Task: estimate the DFT-r2SCAN result for IrRuMnTi (F-43m).
Answer: bandgap calculated with spin–orbit coupling (SOC) 0.00 eV

Q: What does r2SCAN+rVV10 give for La2CaTe3 (P-3m1)?
A: The bulk modulus K is 52 GPa.

Q: What does DFT-PBEsol give for Ga2Sc7Te2 (Imm2) (wavelength: 633, thickness: 10)?
A: The CIELAB a* − b* is -4.2.

Q: What does HISS give for MoBiN3 (Cmcm) (-3% biaxial strain in the (001) plane) (remark: without LO-TO splitting)?
A: The highest phonon wavenumber at q = 0 (without LO–TO splitting) is 975 1/cm.

Task: estimate the DFT-r2SCAN result for VEu3O6 (Cmc21).
Answer: volume per atom 15.2 Å³/atom

Q: What does DFT-r2SCAN give for Cu2LuMg (Fm-3m)?
A: The lowest Γ-point phonon frequency excluding acoustic modes (imaginary reported as negative) is 86.25 1/cm.

Q: What does r2SCANh give for 1:2 ordered perovskite barium magnesium tantalate?
A: The theoretical energy band gap is 4.74 eV.

Task: estimate the DFT-r2SCAN result for Ti8S3 (C2/m).
Answer: enthalpy of formation -0.99 eV atom⁻¹

Q: What does DFT-HSE06 give for MnTiP2O8 (R3)?
A: The theoretical E_g^dir is 2.27 eV.

Task: estimate the DFT-r2SCAN result for ZrSrO2Te (P4mm) (remark: without LO-TO splitting).
Answer: highest phonon wavenumber at q = 0 (without LO–TO splitting) 449 1/cm

Q: What does DFT-r2SCAN give for SrIr2Al3 (Cmcm)?
A: The G is 52.1 GPa, the modulus of elasticity is 135 GPa, the ν is 0.30, the calculated density is 8.07 g/cm³, the inverse volume compressibility is 105 GPa and the universal elastic anisotropy index is 1.2.

Task: estimate the SevenNet-0 (machine-learned potential) result for Sc2GeS4 (Fd-3m) (on the lattice of Sc2GeSe4).
Answer: polycrystalline longitudinal elastic wave velocity v_l 3.841 km s⁻¹, polycrystalline transverse sound velocity 1.310 km s⁻¹ and Debye temperature derived from elastic moduli 148.7 K